Calculated properties

FeNi [R-3m, rhombohedral] | GGA-PBEsol | total magnetic moment: 3.08 μB/formula unit